Compound	Space group	System	Functional	Remark	Result
CaY2S4	Pnma, #62	free holes	HSE06 + spin-orbit coupling	-	thermoelectric power at 300 K and a carrier density of 1e+18 cm⁻³ 505 μV K⁻¹; thermoelectric power at 300 K and a carrier density of 1e+19 cm⁻³ 308 μV K⁻¹; thermoelectric power at 300 K and a carrier density of 1e+20 cm⁻³ 129 μV K⁻¹; thermoelectric power at 300 K and a carrier density of 1e+21 cm⁻³ 30 μV K⁻¹
SiO2	Cmc21, #36	n-type carriers	r²SCAN + spin-orbit coupling	-	thermoelectric power at 300 K and a carrier density of 1e+18 cm⁻³ -428 μV K⁻¹; thermoelectric power at 300 K and a carrier density of 1e+19 cm⁻³ -235 μV K⁻¹; thermoelectric power at 300 K and a carrier density of 1e+20 cm⁻³ -81 μV K⁻¹
HgP2	Pna21, #33	free holes	r²SCAN + spin-orbit coupling	-	thermoelectric power at 300 K and a carrier density of 1e+18 cm⁻³ 523 μV K⁻¹; thermoelectric power at 300 K and a carrier density of 1e+19 cm⁻³ 328 μV K⁻¹; thermoelectric power at 300 K and a carrier density of 1e+20 cm⁻³ 155 μV K⁻¹; thermoelectric power at 300 K and a carrier density of 1e+21 cm⁻³ 70 μV K⁻¹
Cu2GaBS4	I-4, #82	free holes	r²SCAN + spin-orbit coupling	-	thermoelectric power at 300 K and a carrier density of 1e+18 cm⁻³ 629 μV K⁻¹; thermoelectric power at 300 K and a carrier density of 1e+19 cm⁻³ 433 μV K⁻¹; thermoelectric power at 300 K and a carrier density of 1e+20 cm⁻³ 250 μV K⁻¹; thermoelectric power at 300 K and a carrier density of 1e+21 cm⁻³ 112 μV K⁻¹
β-SrAl2O4	P63, #173	free holes	r²SCAN + spin-orbit coupling	-	thermoelectric power at 300 K and a carrier density of 1e+18 cm⁻³ 657 μV K⁻¹; thermoelectric power at 300 K and a carrier density of 1e+19 cm⁻³ 459 μV K⁻¹; thermoelectric power at 300 K and a carrier density of 1e+20 cm⁻³ 264 μV K⁻¹; thermoelectric power at 300 K and a carrier density of 1e+21 cm⁻³ 84 μV K⁻¹
melilite-type Y2Be2GeO7	-	free holes	r²SCAN + spin-orbit coupling	The holes are so heavy that they may hop rather than move in bands, which the calculation assumes	thermoelectric power at 300 K and a carrier density of 1e+18 cm⁻³ 787 μV K⁻¹; thermoelectric power at 300 K and a carrier density of 1e+19 cm⁻³ 589 μV K⁻¹; thermoelectric power at 300 K and a carrier density of 1e+20 cm⁻³ 392 μV K⁻¹; thermoelectric power at 300 K and a carrier density of 1e+21 cm⁻³ 202 μV K⁻¹
ScVO4	P2/c	holes	r²SCAN + spin-orbit coupling	-	thermoelectric power at 300 K and a carrier density of 1e+18 cm⁻³ 621 μV K⁻¹; thermoelectric power at 300 K and a carrier density of 1e+19 cm⁻³ 423 μV K⁻¹; thermoelectric power at 300 K and a carrier density of 1e+20 cm⁻³ 233 μV K⁻¹; thermoelectric power at 300 K and a carrier density of 1e+21 cm⁻³ 77 μV K⁻¹
Sc2O3	R-3c, #167	free holes	HSE06 + spin-orbit coupling	-	thermoelectric power at 300 K and a carrier density of 1e+18 cm⁻³ 777 μV K⁻¹; thermoelectric power at 300 K and a carrier density of 1e+19 cm⁻³ 580 μV K⁻¹; thermoelectric power at 300 K and a carrier density of 1e+20 cm⁻³ 387 μV K⁻¹; thermoelectric power at 300 K and a carrier density of 1e+21 cm⁻³ 219 μV K⁻¹
baddeleyite-type TiO2	-	n-type carriers	HSE06 + spin-orbit coupling	-	thermoelectric power at 300 K and a carrier density of 1e+18 cm⁻³ -718 μV K⁻¹; thermoelectric power at 300 K and a carrier density of 1e+19 cm⁻³ -520 μV K⁻¹; thermoelectric power at 300 K and a carrier density of 1e+20 cm⁻³ -327 μV K⁻¹; thermoelectric power at 300 K and a carrier density of 1e+21 cm⁻³ -157 μV K⁻¹
RhSbP	P21/c, #14	free holes	r²SCAN + spin-orbit coupling	The undoped crystal's own electrons and holes change the coefficient by 10 μV/K or more up to 10¹⁸ per cm³ at 600 K and up to 10¹⁹ at 900 K, and the second set's often at heavier doping and lower temperature too. Those values hang on the gap, and on giving electrons and holes the same relaxation time. r2SCAN usually makes a gap too narrow. HSE06 gives these bands a gap of 0.71 eV	thermoelectric power at 300 K and a carrier density of 1e+18 cm⁻³ 469 μV K⁻¹; thermoelectric power at 300 K and a carrier density of 1e+19 cm⁻³ 285 μV K⁻¹; thermoelectric power at 300 K and a carrier density of 1e+20 cm⁻³ 152 μV K⁻¹; thermoelectric power at 300 K and a carrier density of 1e+21 cm⁻³ 52 μV K⁻¹
AlTaO4	Pnc2, #30	free holes	HSE06 + spin-orbit coupling	-	thermoelectric power at 300 K and a carrier density of 1e+18 cm⁻³ 630 μV K⁻¹; thermoelectric power at 300 K and a carrier density of 1e+19 cm⁻³ 432 μV K⁻¹; thermoelectric power at 300 K and a carrier density of 1e+20 cm⁻³ 239 μV K⁻¹; thermoelectric power at 300 K and a carrier density of 1e+21 cm⁻³ 81 μV K⁻¹
vacancy-ordered double perovskite Rb2SnBr6	Fm-3m	holes	r²SCAN + spin-orbit coupling	-	thermoelectric power at 300 K and a carrier density of 1e+18 cm⁻³ 612 μV K⁻¹; thermoelectric power at 300 K and a carrier density of 1e+19 cm⁻³ 415 μV K⁻¹; thermoelectric power at 300 K and a carrier density of 1e+20 cm⁻³ 231 μV K⁻¹; thermoelectric power at 300 K and a carrier density of 1e+21 cm⁻³ 100 μV K⁻¹
K2Ag4S3	C2/m, #12	n-type carriers	r²SCAN + spin-orbit coupling	The undoped crystal's own electrons and holes change the coefficient by 10 μV/K or more up to 10¹⁸ per cm³ at 600 K and up to 10¹⁹ at 900 K, and the second set's often at heavier doping and lower temperature too. Those values hang on the gap, and on giving electrons and holes the same relaxation time. r2SCAN usually makes a gap too narrow. HSE06 gives these bands a gap of 0.88 eV	thermoelectric power at 300 K and a carrier density of 1e+18 cm⁻³ -345 μV K⁻¹; thermoelectric power at 300 K and a carrier density of 1e+19 cm⁻³ -164 μV K⁻¹; thermoelectric power at 300 K and a carrier density of 1e+20 cm⁻³ -54 μV K⁻¹
HgC4N2H4Cl2	C2/m	electrons	HSE06 + spin-orbit coupling	-	thermoelectric power at 300 K and a carrier density of 1e+18 cm⁻³ -560 μV K⁻¹; thermoelectric power at 300 K and a carrier density of 1e+19 cm⁻³ -363 μV K⁻¹; thermoelectric power at 300 K and a carrier density of 1e+20 cm⁻³ -178 μV K⁻¹; thermoelectric power at 300 K and a carrier density of 1e+21 cm⁻³ -49 μV K⁻¹
ZnAlON	Pmc21, #26	free holes	r²SCAN + spin-orbit coupling	-	thermoelectric power at 300 K and a carrier density of 1e+18 cm⁻³ 565 μV K⁻¹; thermoelectric power at 300 K and a carrier density of 1e+19 cm⁻³ 371 μV K⁻¹; thermoelectric power at 300 K and a carrier density of 1e+20 cm⁻³ 205 μV K⁻¹; thermoelectric power at 300 K and a carrier density of 1e+21 cm⁻³ 79 μV K⁻¹
Li2O2	Pnma, #62	n-type carriers	r²SCAN + spin-orbit coupling	-	thermoelectric power at 300 K and a carrier density of 1e+18 cm⁻³ -738 μV K⁻¹; thermoelectric power at 300 K and a carrier density of 1e+19 cm⁻³ -540 μV K⁻¹; thermoelectric power at 300 K and a carrier density of 1e+20 cm⁻³ -342 μV K⁻¹; thermoelectric power at 300 K and a carrier density of 1e+21 cm⁻³ -149 μV K⁻¹
Tl3NbS4	I-43m	electrons	r²SCAN + spin-orbit coupling	-	thermoelectric power at 300 K and a carrier density of 1e+18 cm⁻³ -488 μV K⁻¹; thermoelectric power at 300 K and a carrier density of 1e+19 cm⁻³ -294 μV K⁻¹; thermoelectric power at 300 K and a carrier density of 1e+20 cm⁻³ -124 μV K⁻¹; thermoelectric power at 300 K and a carrier density of 1e+21 cm⁻³ -67 μV K⁻¹
YBi(AsO4)2	I-4m2, #119	free holes	r²SCAN + spin-orbit coupling	-	thermoelectric power at 300 K and a carrier density of 1e+18 cm⁻³ 574 μV K⁻¹; thermoelectric power at 300 K and a carrier density of 1e+19 cm⁻³ 377 μV K⁻¹; thermoelectric power at 300 K and a carrier density of 1e+20 cm⁻³ 192 μV K⁻¹; thermoelectric power at 300 K and a carrier density of 1e+21 cm⁻³ 47 μV K⁻¹
BaScSe2F	P4/mmm	electrons	HSE06 + spin-orbit coupling	-	thermoelectric power at 300 K and a carrier density of 1e+18 cm⁻³ -408 μV K⁻¹; thermoelectric power at 300 K and a carrier density of 1e+19 cm⁻³ -218 μV K⁻¹; thermoelectric power at 300 K and a carrier density of 1e+20 cm⁻³ -73 μV K⁻¹
YMoN3	C2/c, #15	n-type carriers	HSE06 + spin-orbit coupling	-	thermoelectric power at 300 K and a carrier density of 1e+18 cm⁻³ -636 μV K⁻¹; thermoelectric power at 300 K and a carrier density of 1e+19 cm⁻³ -439 μV K⁻¹; thermoelectric power at 300 K and a carrier density of 1e+20 cm⁻³ -251 μV K⁻¹; thermoelectric power at 300 K and a carrier density of 1e+21 cm⁻³ -99 μV K⁻¹
HfZrO4	I41/a, #88	free holes	r²SCAN + spin-orbit coupling	-	thermoelectric power at 300 K and a carrier density of 1e+18 cm⁻³ 783 μV K⁻¹; thermoelectric power at 300 K and a carrier density of 1e+19 cm⁻³ 584 μV K⁻¹; thermoelectric power at 300 K and a carrier density of 1e+20 cm⁻³ 387 μV K⁻¹; thermoelectric power at 300 K and a carrier density of 1e+21 cm⁻³ 198 μV K⁻¹
La2ZrS5	Pnma, #62	free holes	r²SCAN + spin-orbit coupling	-	thermoelectric power at 300 K and a carrier density of 1e+18 cm⁻³ 428 μV K⁻¹; thermoelectric power at 300 K and a carrier density of 1e+19 cm⁻³ 237 μV K⁻¹; thermoelectric power at 300 K and a carrier density of 1e+20 cm⁻³ 92 μV K⁻¹; thermoelectric power at 300 K and a carrier density of 1e+21 cm⁻³ 45 μV K⁻¹
Be2SnGeAs4	I-4	electrons	r²SCAN + spin-orbit coupling	The undoped crystal's own electrons and holes change the coefficient by 10 μV/K or more up to 10¹⁸ per cm³ at 900 K, and the second set's often at heavier doping and lower temperature too. Those values hang on the gap, and on giving electrons and holes the same relaxation time. r2SCAN usually makes a gap too narrow. HSE06 gives these bands a gap of 1.19 eV	thermoelectric power at 300 K and a carrier density of 1e+18 cm⁻³ -453 μV K⁻¹; thermoelectric power at 300 K and a carrier density of 1e+19 cm⁻³ -263 μV K⁻¹; thermoelectric power at 300 K and a carrier density of 1e+20 cm⁻³ -112 μV K⁻¹; thermoelectric power at 300 K and a carrier density of 1e+21 cm⁻³ -40 μV K⁻¹
Cu2ZnSnSe4	I-42m, #121	n-type carriers	HSE06 + spin-orbit coupling	-	thermoelectric power at 300 K and a carrier density of 1e+18 cm⁻³ -197 μV K⁻¹; thermoelectric power at 300 K and a carrier density of 1e+19 cm⁻³ -66 μV K⁻¹; thermoelectric power at 300 K and a carrier density of 1e+20 cm⁻³ -51 μV K⁻¹
Ca3AsP	P21/c	electrons	r²SCAN + spin-orbit coupling	The undoped crystal's own electrons and holes change the coefficient by 10 μV/K or more up to 10¹⁸ per cm³ at 900 K, and the second set's often at heavier doping and lower temperature too. Those values hang on the gap, and on giving electrons and holes the same relaxation time. r2SCAN usually makes a gap too narrow. HSE06 gives these bands a gap of 1.48 eV	thermoelectric power at 300 K and a carrier density of 1e+18 cm⁻³ -506 μV K⁻¹; thermoelectric power at 300 K and a carrier density of 1e+19 cm⁻³ -326 μV K⁻¹; thermoelectric power at 300 K and a carrier density of 1e+20 cm⁻³ -203 μV K⁻¹; thermoelectric power at 300 K and a carrier density of 1e+21 cm⁻³ -86 μV K⁻¹
La3AsS6	Cmc21, #36	n-type carriers	r²SCAN + spin-orbit coupling	-	thermoelectric power at 300 K and a carrier density of 1e+18 cm⁻³ -634 μV K⁻¹; thermoelectric power at 300 K and a carrier density of 1e+19 cm⁻³ -436 μV K⁻¹; thermoelectric power at 300 K and a carrier density of 1e+20 cm⁻³ -243 μV K⁻¹; thermoelectric power at 300 K and a carrier density of 1e+21 cm⁻³ -71 μV K⁻¹
YBiO3	C2/m	holes	r²SCAN + spin-orbit coupling	-	thermoelectric power at 300 K and a carrier density of 1e+18 cm⁻³ 666 μV K⁻¹; thermoelectric power at 300 K and a carrier density of 1e+19 cm⁻³ 467 μV K⁻¹; thermoelectric power at 300 K and a carrier density of 1e+20 cm⁻³ 270 μV K⁻¹; thermoelectric power at 300 K and a carrier density of 1e+21 cm⁻³ 85 μV K⁻¹
Zn3TeS2	Cc, #9	n-type carriers	r²SCAN + spin-orbit coupling	-	thermoelectric power at 300 K and a carrier density of 1e+18 cm⁻³ -265 μV K⁻¹; thermoelectric power at 300 K and a carrier density of 1e+19 cm⁻³ -101 μV K⁻¹; thermoelectric power at 300 K and a carrier density of 1e+20 cm⁻³ -27 μV K⁻¹
Sr3CaHf4O12	Pm, #6	n-type carriers	HSE06 + spin-orbit coupling	-	thermoelectric power at 300 K and a carrier density of 1e+18 cm⁻³ -464 μV K⁻¹; thermoelectric power at 300 K and a carrier density of 1e+19 cm⁻³ -271 μV K⁻¹; thermoelectric power at 300 K and a carrier density of 1e+20 cm⁻³ -117 μV K⁻¹; thermoelectric power at 300 K and a carrier density of 1e+21 cm⁻³ -47 μV K⁻¹
CsTeF5	Pnma, #62	free holes	HSE06 + spin-orbit coupling	The holes are so heavy that they may hop rather than move in bands, which the calculation assumes	thermoelectric power at 300 K and a carrier density of 1e+18 cm⁻³ 773 μV K⁻¹; thermoelectric power at 300 K and a carrier density of 1e+19 cm⁻³ 575 μV K⁻¹; thermoelectric power at 300 K and a carrier density of 1e+20 cm⁻³ 377 μV K⁻¹; thermoelectric power at 300 K and a carrier density of 1e+21 cm⁻³ 179 μV K⁻¹
BaAu2S2	I41/amd, #141	free holes	HSE06 + spin-orbit coupling	-	thermoelectric power at 300 K and a carrier density of 1e+18 cm⁻³ 552 μV K⁻¹; thermoelectric power at 300 K and a carrier density of 1e+19 cm⁻³ 357 μV K⁻¹; thermoelectric power at 300 K and a carrier density of 1e+20 cm⁻³ 181 μV K⁻¹; thermoelectric power at 300 K and a carrier density of 1e+21 cm⁻³ 49 μV K⁻¹
La2O2Te	I4/mmm, #139	n-type carriers	HSE06 + spin-orbit coupling	-	thermoelectric power at 300 K and a carrier density of 1e+18 cm⁻³ -717 μV K⁻¹; thermoelectric power at 300 K and a carrier density of 1e+19 cm⁻³ -518 μV K⁻¹; thermoelectric power at 300 K and a carrier density of 1e+20 cm⁻³ -323 μV K⁻¹; thermoelectric power at 300 K and a carrier density of 1e+21 cm⁻³ -139 μV K⁻¹